Computed values

Q: What does HSEsol give for In8 S3 Se1 in No. 8?
A: The volume of the conventional unit cell is 581.9 Å³, the number of atoms in the cell is 24 and the volume per atom is 24.24 Å³.

Task: estimate the DFT (r2SCAN) result for Ge3 N8 Si3 in No. 146.
Answer: volume of the conventional unit cell (hexagonal axes) 436.9 Å³ and number of formula units Z 3

Q: What does r2SCAN+D3(BJ) give for P2 Te3 in No. 12?
A: The conventional cell volume is 549.2 Å³, the number of atoms in the cell is 20 and the volume per atom is 27.46 Å³.

Q: What does DFT (r2SCAN) give for Mg5 Se3 Te2 in No. 160?
A: The unit cell volume (hexagonal axes) is 874.1 Å³ and the number of formula units Z is 3.

Q: What does DFT (LDA) give for Ni1 Zr2 in No. 140?
A: The unit-cell volume (Z = 4) is 206.4 Å³ and the volume per atom is 17.20 Å³.

Q: What does DFT (PBE) give for Ba2NH in R-3m?
A: The volume of the conventional unit cell (hexagonal axes, Z = 3) is 290.9 Å³ and the volume per atom is 24.24 Å³.

Q: What does DFT (PBE) give for Mo1 W4 in No. 69?
A: The unit cell volume (20 atoms) is 321.5 Å³.

Task: estimate the DFT (r2SCAN) result for Ag1 Au8 Cu2 in No. 65.
Answer: unit cell volume (Z = 2) 376.0 Å³

Q: What does DFT (r2SCAN) give for Al1 C1 Co2 in No. 123?
A: The volume of the unit cell (Z = 2) is 81.44 Å³.

Task: estimate the DFT (PBEsol) result for In1 N2 Sc1 in No. 166.
Answer: cell volume (hexagonal axes) 284.2 Å³, number of atoms in the cell 24 and volume per atom 11.84 Å³

Task: estimate the r2SCAN+D3(BJ) result for Ge1 Hf1 Se8 Sn2 in No. 2.
Answer: conventional cell volume 307.8 Å³ and number of formula units Z 1

Q: What does WC give for B2 CoGa?
A: The cell volume (2 atoms) is 23.36 Å³.

Q: What does PET-OMat-S (machine-learned potential) give for Mn3 S4 Zn1 in No. 221?
A: The conventional cell volume (8 atoms) is 134.8 Å³ and the volume per atom is 16.85 Å³.

Q: What does DFT (PBEsol) give for FeSi (iron monosilicide) in No. 221?
A: The conventional cell volume (2 atoms) is 20.41 Å³.

Task: estimate the SevenNet-0 (machine-learned potential) result for Fe2C (diiron carbide) in No. 57.
Answer: cell volume 108.2 Å³, number of formula units Z 4 and volume per atom 9.014 Å³

Q: What does vdW-DF-cx give for Se (selenium) in No. 221?
A: The conventional cell volume (1 atom) is 22.87 Å³.

Task: estimate the r2SCAN+rVV10 result for IrTe2 (iridium ditelluride) in No. 164.
Answer: cell volume 73.05 Å³ and number of atoms in the cell 3

Task: estimate the DFT (r2SCAN) result for AlN in Fm-3m.
Answer: volume of the unit cell (Z = 4) 65.84 Å³

Q: What does DFT (PBEsol) give for KBiZr2O6 in P4/mmm?
A: The unit cell volume (Z = 1) is 138.3 Å³ and the volume per atom is 13.83 Å³.

Task: estimate the DFT (r2SCAN) result for stannite-type Ag2FeSnS4.
Answer: unit-cell volume 365.6 Å³ and number of atoms in the cell 16

Task: estimate the DFT (r2SCAN) result for Ba4 Na1 O12 Re3 in No. 229.
Answer: cell volume (40 atoms) 540.0 Å³ and volume per atom 13.50 Å³

Task: estimate the DFT (r2SCAN) result for Ac2 O7 Ti2 in No. 36.
Answer: volume of the conventional unit cell (Z = 4) 585.6 Å³

Q: What does r2SCANh give for Cu3 Li2 Na3 O12 Ti4 in No. 12?
A: The unit cell volume (Z = 2) is 511.7 Å³ and the volume per atom is 10.66 Å³.

Q: What does PET-OMAD-S (machine-learned potential) give for ScNbV2P2 in I4mm?
A: The cell volume V is 170.6 Å³ and the number of formula units Z is 2.

Task: estimate the DFT (r2SCAN) result for F1 O4 Se1 Tl3 in No. 140.
Answer: conventional cell volume (36 atoms) 673.9 Å³

Q: What does DFT (r2SCAN) give for Ir3 Yb5 in No. 130?
A: The unit cell volume (32 atoms) is 720.6 Å³.

Task: estimate the DFT (r2SCAN) result for Cu2 In1 Sr1 in No. 166.
Answer: cell volume (hexagonal axes, 12 atoms) 277.9 Å³

Q: What does r2SCAN+D3(BJ) give for wurtzite aluminium phosphide?
A: The cell volume V (4 atoms) is 81.23 Å³.

Task: estimate the DFT (r2SCAN) result for La2C2H in No. 15.
Answer: unit cell volume 381.2 Å³, number of formula units Z 4 and volume per atom 19.06 Å³

Task: estimate the vdW-DF-cx result for LiSi in P3m1.
Answer: unit-cell volume (Z = 2) 70.59 Å³

Task: estimate the rVV10 result for ZnO (zinc(II) oxide) in No. 123.
Answer: volume of the conventional unit cell 28.76 Å³ and number of formula units Z 1

Q: What does rev-vdW-DF2 give for ZrS2 (zirconium(IV) sulfide) in No. 186?
A: The volume of the conventional unit cell is 136.5 Å³ and the number of atoms in the cell is 6.